Calculated properties

Crystal, Space group, Functional, Conventional cell volume [Å³], Number of formula units Z, Volume per atom [Å³]
tetragonal BGe2P, I-42d, WC, 268.4, 4, 16.78